DFT results

- CdCrF6 in #148: r²SCAN+rVV10 cell volume V (hexagonal axes) 304.8 Å³, number of atoms in the cell 24